strontium thorium chloride (SrThCl₆) in R3̄, No. 148, applied [112̄0]–[0001] shear of +0.75%
functional: RS-DDH
remark: doubtful: the k-points may have missed a band edge, or a crossing of bands
calculated direct band gap: 8.299 eV

intermetallic Ti₅W in P1̄, No. 2
functional: OFR2
mean atomic volume: 17 Å³ per atom

Rb2Pa(IO3)6 in R-3
functional: r²SCAN
depth of the other spin channel's band edge below the valence band maximum: 3.42 eV
energy of the other spin channel's band edge above the conduction band minimum: 0.01 eV

intermetallic BeOsSn in I4mm, No. 107
functional: N12
lowest Γ-point phonon frequency excluding acoustic modes (imaginary reported as negative): 124.7 cm-1

SrRhGeSi₂ in I4mm, No. 107
functional: r²SCAN
formation energy per atom: -0.6 eV/atom

Hf3GeO8 in I-42m
functional: a learned potential, quasi-harmonic to first order, on a structure that the potential relaxed and DFT didn't
linear thermal expansion coefficient αc at 300 K calculated with a machine learning interatomic potential: 8.3 ppm/°C

Y2SeS in R3m
functional: r²SCAN
spectral reflectance R(λ) at 450 nm: 24 %
spectral reflectance R(λ) at 550 nm: 57 %
spectral reflectance R(λ) at 633 nm: 66 %
spectral reflectance R(λ) at 650 nm: 65 %

ordered In₀.₈Al₀.₂N in R3m, No. 160
functional: MACE-MPA-0 (machine-learned potential)
lowest Γ-point phonon frequency excluding acoustic modes (imaginary reported as negative): 53.80 cm-1

ScAs3S6 in P21/m
functional: r²SCAN + SOC
valence-band spin splitting: 0.00 meV
coefficient α of the SOC-induced valence-band spin splitting: 0.00 eV Å
conduction-band spin splitting Δc: 0.00 meV
linear spin-splitting coefficient of the conduction band: 0.00 eV Å

V5As in Cmmm
functional: r²SCAN
total magnetic moment per atom: 0.1 μB per atom

Nb₂V₄C₃P₃ in C2/c, No. 15
functional: r²SCAN
unscreened free-carrier plasma energy ħω_p: 3.54 eV
unscreened plasma energy (minimum over polarisation directions): 3.36 eV
lowest plasmon frequency: 22.15 eV
αs (opaque sample): 44 %
visible light transmittance of a 10 nm film: 24 %
spectral extent of optical hyperbolicity: 0.00 eV

intermetallic Y₂Ir₅Ga₄ in Fmmm, No. 69
functional: r²SCAN
PDOS(EF) of yttrium 4d orbitals per eV per atom of Y: 0.49
PDOS(EF) of iridium 5d orbitals per eV per atom of Ir: 0.56
PDOS(EF) of gallium 4s orbitals per eV per atom of Ga: 0.036
PDOS(EF) of gallium 4p orbitals per eV per atom of Ga: 0.28

junction between AlN and GaN, coherently strained to (0001)-oriented AlN
functional: HSE06 + SOC
remark: this method failed a lab check: barrier for holes
ΔEv (AlN relative to GaN): -0.896 eV
lab value: the interface of AlN with GaN (wurtzite): valence band offset = 0.7 eV (in size)

Ba₂Sr₂MnFeTa₂O₁₂ in C2/m, No. 12
functional: r²SCAN
density: 6.92 g/cm³
energy above the convex hull of competing phases: 29 meV/atom
cohesive energy Ec: 6.23 eV/atom

yttrium cobalt germanide (Y₃Co₂Ge₄) in C2/m, No. 12
functional: r²SCAN
DOS(EF): 0.46 per eV per atom

wurtzite BAs in P6₃mc, No. 186, electrons as charge carriers
functional: r²SCAN + SOC
Seebeck coefficient (1e+18 cm⁻³ doping, 600 K): -632 μV K⁻¹
Seebeck coefficient (1e+19 cm⁻³ doping, 600 K): -435 μV K⁻¹
Seebeck coefficient (1e+20 cm⁻³ doping, 600 K): -247 μV K⁻¹
Seebeck coefficient (1e+21 cm⁻³ doping, 600 K): -114 μV K⁻¹

thallium mercury fluoride (TlHg₃F₇) in C2/m, No. 12
functional: r²SCAN shifted to the HSE06 gap
principal refractive index at 589 nm (axis inclined 30° to c): 1.91
refractive index at 589 nm for light polarized at 55° to a: 1.93
index of refraction along b at a wavelength of 589 nm: 1.95

SmRu2Ge2 in I4/mmm
functional: r²SCAN
spectral reflectance R(λ) at 450 nm: 40 %
spectral reflectance R(λ) at 550 nm: 45 %
spectral reflectance R(λ) at 633 nm: 48 %
spectral reflectance R(λ) at 650 nm: 48 %

sodium silver thorium chloride (NaAg₂ThCl₈) in P2/m, No. 10
functional: HSE
calculated electronic band gap: 0.3 eV

La₂GeNbN₅ in Cmc2₁, No. 36
functional: r²SCAN
EFG Vzz (Ge): 9.24 ×10²¹ V/m²
germanium electric field gradient (EFG) asymmetry parameter: 0.10
magnitude of CQ(Ge): 43.8 MHz
highest Ge NQR frequency: 7.30 MHz
EFG Vzz (Nb): 4.68 ×10²¹ V/m²
niobium electric field gradient (EFG) asymmetry parameter: 0.72

Pm-3m HoMg(110) on R-3c Zr3O(10-11)
functional: r²SCAN+rVV10
work per unit area to separate the interface into two free surfaces: 2.43 J/m²
closest atomic contact across the interface: 2.32 Å
contact potential across the interface: 0.540 eV

LiSb₃O₄Cl₂ in Amm2, No. 38, biaxially strained by +3% in the (100) plane
functional: r²SCAN
lowest Γ-point phonon frequency excluding acoustic modes (imaginary reported as negative): 56.82 cm-1

intermetallic Mg₃Au₂Ga₂ in Cmmm, No. 65
functional: r²SCAN
bulk resistivity times mean free path along the axis where the product is largest: 10.9 ×10⁻¹⁶ Ω m²

HgZn4S4Te in R3m
functional: r²SCAN
lowest Γ-point phonon frequency excluding acoustic modes (imaginary reported as negative): 26.05 cm-1